FrZnNiF6 (Imma) / r2SCAN+U / effective hole mass parallel to a: 4.3 m_e / hole effective mass along the b axis: 5.1 m_e / hole effective mass along [001]: 7.7 m_e
double perovskite Sr2CuTeO6 / r2SCAN+U with independent particles and r2SCAN+U's gap / IPA optical dielectric constant: 4.37 / optical absorption coefficient α at 589 nm: 0.00 per μm
Mg2Cd2HgSeTe4 (Cm), -2% biaxial strain in the (010) plane / PET-MAD-S 1.6+D3(BJ) (machine-learned potential) (remark: without LO-TO splitting) / highest phonon wavenumber at q = 0 (without LO–TO splitting): 297 cm⁻¹
AlSiAs (R3m) / r2SCAN / magnetic moment per atom: 0.00 Bohr magnetons per atom
Ba2Y2O5 (C2/m), (001) surface, ending in half a plane of O over Ba / r2SCAN / surface energy per unit area: 0.68 J/m2
LaPd2Al (Pmmn) / PET-OMat-S (machine-learned potential) / atomic volume: 21.3 Å3/atom
AlSi3C3N (P3m1) / r2SCAN / mass per unit volume: 3.23 g/cc / signed distance to the hull of all other phases (positive above): 30 meV/atom / cohesive energy per atom: 6.26 eV atom⁻¹
CaInNpCl6 (P-31c) / r2SCAN+U / electric field gradient V_zz at Ca: 0.53 ×10²¹ V/m² / EFG asymmetry parameter η at the Ca site: 0.00 / absolute value of eQV_zz/h at the calcium nucleus: 0.523 MHz / maximum calcium nuclear quadrupole resonance (NQR) frequency: 0.112 MHz / electric field gradient V_zz at In: 0.159 ×10²¹ V/m² / EFG asymmetry parameter η at the In site: 0.00
Np5Ge4 (P63/mcm) / r2SCAN / magnetic moment per atom: 2.41 Bohr magnetons per atom
Mn2Fe3Ga3 (C2/m) / r2SCAN / mass per unit volume: 7.71 g/cc / signed distance to the hull of all other phases (positive above): 147 meV/atom / cohesive energy per atom: 3.66 eV atom⁻¹ / electronic DOS g(E_F): 0.58 per eV per atom
CuNb13O33 (C2/m), p-type transport / r2SCAN + SOC (remark: The undoped crystal's own electrons and holes change the coefficient by 10 μV/K or more up to 10¹⁹ per cm³ at 900 K, and the second set's often at heavier doping and lower temperature too. Those values, of which some even have their sign reversed, hang on the gap, and on giving electrons and holes the same relaxation time. r2SCAN usually makes a gap too narrow. HSE06 gives these bands a gap of 1.95 eV; The holes are so heavy that they may hop rather than move in bands, which the calculation assumes) / maximum power factor per unit relaxation time (PF/τ) at room temperature: 2.5 ×10¹⁰ W/(m K² s) / maximum power factor per unit relaxation time (PF/τ) at 600 K: 3.0 ×10¹⁰ W/(m K² s) / maximum power factor per unit relaxation time (PF/τ) at 900 K: 3.2 ×10¹⁰ W/(m K² s)
YPd6P4 (P-6m2) / r2SCAN / position of the reflectivity dip: 470 nm / reflectance at the dip: 36 %